DFT results

When the Cu$_4$Ni$_5$ (001) surface (I4/mmm, no. 139) (slab thickness = 3.5 Å) is calculated with hybrid DFT (HSE06) (remark: doubtful: the cells may be in different spin or electronic states, so their differences needn't come from the stated change), the density of states N(E) averaged over approximately E$_F$ ± 0.2 eV is 0.157 states/eV per atom, the spin polarisation of the electronic states near the Fermi level is 13.54 % and the largest atomic spin magnetic moment is 0.898 μ_B.
We ran DFT-PBEsol on TlAuI$_4$ (C2/m, no. 12) (under an applied pressure of 2 GPa) and found that its V/N is 34.4 Å3/atom.
We ran DFT (r2SCAN) on RuIr2NiAl4 (P4mm) and found that its lattice constant a is 2.982 Å, its unit cell dimension c is 11.66 Å, its mass density is 10.44 g cm⁻³, its average nearest-neighbor distance is 2.539 Å and its minimum nearest-neighbour distance is 2.494 Å.
When GeZnO$_2$ (P4mm, no. 99) is calculated with DFT (LDA), the density of states N(E) averaged over approximately E$_F$ ± 0.4 eV is 0.129 states/eV per atom.
When GaAg$_2$CoSc$_4$ (R-3m, no. 166) is calculated with PET-OMat-S (machine-learned potential), the bulk modulus K is 86 GPa.
When Pr4BiPdSe3 (Amm2) is calculated with r2SCAN+rVV10, the mass density is 7.53 g cm⁻³, the E$_{hull}$ (compound itself excluded from the hull) is 139 meV per atom and the density of states at the Fermi level is 0.42 per eV per atom.
When Ir$_4$Sc$_3$Si$_4$ (Immm, no. 71) is calculated with DFT (r2SCAN), the absorption cross section per unit volume of a small sphere in water from 400 to 700 nm is 13 μm²/μm³ and the absorption cross section per unit volume of a small sphere in water from 700 to 1350 nm is 5.6 μm²/μm³.
We ran r2SCAN+U on MgTiMoP$_3$O$_{12}$ (R3c, no. 161) and found that its calculated smallest direct gap is 1.26 eV.
When Zn$_2$CaSr (R3m, no. 160) is calculated with DFT (r2SCAN), the V/N is 31.7 Å3/atom.
When CuFe$_2$Zr$_3$ (P4/mmm, no. 123) is calculated with DFT (LDA) (remark: doubtful: it includes the strain energy of another functional's geometry), the ΔE$_f$ is -0.22 eV atom⁻¹.
We ran PBEsol with spin–orbit coupling on Al$_2$Rh$_3$Ta (P4/mmm, no. 123) and found that its electron-phonon resistivity at 300 K is 8.7 micro-ohm cm.
When PbSn0.5Ti0.5O3/LaGaO3 on LaGaO3(001) is calculated with a dielectric-dependent hybrid with spin–orbit coupling, the ΔE$_v$ (first layer relative to the second layer) is 1.009 eV, the calculated bandgap of the first layer is 3.041 eV and the calculated bandgap of the second layer is 5.822 eV.
When ilmenite-type ZnSiO3 (R-3) (at 600 K) is calculated with DFT (r2SCAN), the median mean free path Λ of thermal energy carriers is 15 nm, the median group velocity of heat-carrying phonons is 4.3 km/s and the median τ$_{ph}$ (heat carriers) is 3.2 ps.
We ran DFT (r2SCAN) on GaHo$_3$S$_6$ (Cmc2$_1$, no. 36) and found that its Ga-site V$_{zz}$ is -2.73 ×10²¹ V/m², its EFG asymmetry parameter η at the Ga site is 0.90, its magnitude of the Ga quadrupole coupling constant is 11.3 MHz and its highest nuclear quadrupole resonance frequency of gallium is 6.38 MHz.
When FeYO$_3$ (R-3c, no. 167) is calculated with r2SCAN+U shifted to the HSE06 gap, the E$_{onset}$ (direct absorption, α = 1/μm) is 3.74 eV, the calculated optical absorption onset relative to E$_g$ is 0.02 eV, the E$_{onset}$ (direct absorption, α = 10/μm) is 3.93 eV, the 589 nm absorption coefficient due to k-conserving transitions is 0.00 per μm and the ideal solar cell efficiency for a 0.5 μm thick absorber with direct absorption only is 0.4 %.
When NbScMg$_2$O$_6$ (R3, no. 146) is calculated with DFT (r2SCAN), the m$_e$* in the ab plane is 3.7 mₑ and the m$_e$* along c is 4.7 mₑ.
When Fm-3m TiN(100) grown on I-42d CuBSe$_2$(110) is calculated with r2SCAN+rVV10 (remark: this method failed a lab check: work of separation), the interfacial work of separation is 0.52 J m⁻².
When tetragonal KO2 (I4/mmm) is calculated with optB86b-vdW, the ΔE$_f$ is -1.03 eV atom⁻¹. Experimentally, KO2 (I4/mmm) has a formation enthalpy of -284.9 kJ/mol (298.15 K).
We ran DFT (r2SCAN) on Sn$_6$AgNi (P-3, no. 147) and found that its calculated bandgap is 0.00 eV.
When PaPtFeO$_6$ (P-31c, no. 163) is calculated with r2SCAN+U, the m$_e$* in the ab plane is 2.5 mₑ and the m$_e$* along c is 12 mₑ.
When ZrInAgSe$_3$ (P2$_1$/m, no. 11) is calculated with r2SCAN+rVV10 shifted to the HSE06 gap, the refractive index extrapolated to infinite wavelength is 3.37, the high-frequency dielectric constant ε$_∞$ is 11.3, the index of refraction at 589 nm is 4.37, the birefringence in the long-wavelength limit is 0.334, the birefringence (λ = 589 nm) is 1.473 and the E$_{onset}$ (direct absorption, α = 1/μm) is 1.11 eV.
When Ca2Rh3Si (R-3m) is calculated with DFT (r2SCAN), the 11 component of the elastic stiffness tensor in Voigt notation is 224 GPa, the 12 component of the elastic stiffness tensor in Voigt notation is 76.6 GPa, the 13 component of the elastic stiffness tensor in Voigt notation is 86.4 GPa, the 33 component of the elastic stiffness tensor in Voigt notation is 217 GPa, the 44 component of the elastic stiffness tensor in Voigt notation is 40.4 GPa and the 14 component of the elastic stiffness tensor in Voigt notation is 7.3 GPa.
When Al$_6$Ga$_2$Ag$_3$ (R-3m, no. 166) is calculated with DFT (r2SCAN), the ΔE$_f$ is 0.03 eV atom⁻¹.
When GaIn$_6$Mg$_{12}$ (R-3, no. 148) is calculated with DFT (r2SCAN), the distance between the nearest magnesium and gallium atoms is 2.96 Å and the distance between the nearest magnesium and indium atoms is 2.97 Å.
When valence-band holes in HfAgF$_5$ (Immm, no. 71) is calculated with HSE06 with spin–orbit coupling, the thermopower S with 1e+18 carriers/cm³ at 600 K is 807 μV K⁻¹, the thermopower S with 1e+19 carriers/cm³ at 600 K is 608 μV K⁻¹, the thermopower S with 1e+20 carriers/cm³ at 600 K is 410 μV K⁻¹ and the thermopower S with 1e+21 carriers/cm³ at 600 K is 210 μV K⁻¹.
When Fe$_2$PSe$_3$ (Pm, no. 6) is calculated with DFT (r2SCAN), the ω$_p$ is 1.12 eV, the √⟨v_F²⟩ is 3.12 ×10⁵ m/s, the product of resistivity and mean free path is 132 ×10⁻¹⁶ Ω m², the smallest principal plasma frequency is 0.70 eV, the ω$_p$,max is 1.61 eV and the ρ × λ (best axis) is 73.1 ×10⁻¹⁶ Ω m².
We ran r2SCAN with HSE06 band edges on Ca on Y's site in orthorhombic YF3 (Pnma) (remark: further charges may be stable) and found that its ZPL of the conduction-band-to-defect transition (initial charge state 0) is 8.07 eV, its structural relaxation energy after a defect of charge 0 captures an electron is 2.67 eV, its average phonon energy ⟨ħω⟩ for electron trapping at a defect of charge 0 is 54 meV, its lower bound on the Huang–Rhys factor S for electron capture in charge state 0 is 49.1, its classical nonradiative multiphonon (NMP) barrier for electron capture in charge state 0 is 2.73 eV and its E$_{em}$ (radiative e⁻ capture, initial charge 0) is 5.40 eV.
We ran DFT (r2SCAN) on ZnIrLa (Pnma, no. 62) and found that its ⟨ε$_2$^inter⟩ (800–2500 nm) is 37.
When the Ga$_2$PSb (010) surface (Cm, no. 8) (slab thickness = 10.2 Å) is calculated with MS-B86bl, the surface ionisation energy is 4.85 eV.
When C$_6$H$_7$BrN$_2$O$_3$Pb (P2$_1$/c, no. 14) is calculated with r2SCAN+rVV10, the convex hull distance ΔE$_{hull}$ is 172 meV per atom, the cohesive energy is 4.73 eV atom⁻¹, the mass density is 3.14 g cm⁻³ and the energy of formation including the spin-orbit interaction is -0.452 eV atom⁻¹.
We ran DFT (r2SCAN) on NbLiO$_2$ (R3m, no. 160) and found that its high-frequency edge of the phonon DOS is 729 cm-1, its zone-center wavenumber ν$_{LO}$ of the highest longitudinal mode is 729 cm-1, its phonon band centre is 390 cm-1, its first-moment Debye temperature is 748 K, its maximum phonon gap width Δω$_{max}$ is 6 cm-1 and its zero-point energy is 72.5 meV per atom.
We ran HSE06 with spin–orbit coupling on electron transport in SnSe$_2$O$_6$ (P2$_1$/c, no. 14) and found that its thermopower S with 1e+18 carriers/cm³ at room temperature is -555 μV K⁻¹, its thermopower S with 1e+19 carriers/cm³ at room temperature is -359 μV K⁻¹, its thermopower S with 1e+20 carriers/cm³ at room temperature is -175 μV K⁻¹ and its thermopower S with 1e+21 carriers/cm³ at room temperature is -48 μV K⁻¹.